Compound; Symmetry; Case; Method; Remark; Calculated E_gap [eV]; measured
CuBr (copper(I) bromide); R3m; -; rev-vdW-DF2; -; 0.6; CuBr (F-43m): band gap 3.08 eV (direct)
UO3 (uranium trioxide); P-3m1; -; HSE06; -; 3.5; UO3 (phase not stated): band gap 2.3 eV
Cs2(O2)(OH)·H2O; P1; -; HSE06; -; 2.6; -
Ga3Cu3Se4S2; C2; -; HSE06; -; 1.5; -
RuSe2 (ruthenium diselenide); Pnnm; -; PBE0; doubtful: the step to a band edge, which was taken from another method's bands, may not hold here; 2.0; RuSe2 (Pa-3): band gap 0.9 eV
Cr3Ba2As2O2; I4/mmm; -; r2SCAN; -; 0.0; -
CaMg2Sb2; P-3m1; -1% biaxial strain in the (0001) plane; LDA; -; 0.9; -
La2GeI2; P-3m1; -; vdW-DF-cx; -; 0.3; -
Bi3RbO4Cl2; Amm2; -; G0W0 with spin-orbit coupling; -; 3.7; -
hexagonal lutetium disilicide; -; (11-20) slab, film thickness 8.2 Å; PBE; -; 0.0; -
NaAl(AsO4)F; C2/c; -; r2SCAN; -; 4.8; -
Mo3S4Se2; Cm; ultrathin sheet, layer number N = 1; HSE06@PBE; -; 2.3; -
PtFeO3; Cmcm; external pressure of 4 GPa; PBE; -; 0.0; -
Na3PO4 (trisodium phosphate); Pmn21; -; r2SCAN+rVV10; -; 4.6; -
TcBiO4; Cmcm; -; r2SCAN; -; 0.0; -
AcCuLaO4; I4mm; -; r2SCAN+rVV10; -; 0.8; -
Na4Al3Si3O14; P1; -; r2SCAN; -; 1.0; -
CoSrOSe; P63mc; -; HSE06; -; 3.0; -
Al2BAs3; P3m1; -; GW (G₀W₀@PBE); -; 1.0; -
BaBi2O4; C2/m; -; HSE06; -; 3.8; -
ordered Hf0.25Zr0.75C; Pm-3m; -; PBEsol; -; 0.0; -
MnCl2; R-3m; -; PBE; -; 2.2; -
Sn5Bi2I10; R-3m; -; HSE06; -; 0.6; -
ordered SrTe0.25S0.75; Pm-3m; -; r2SCAN0; -; 4.0; -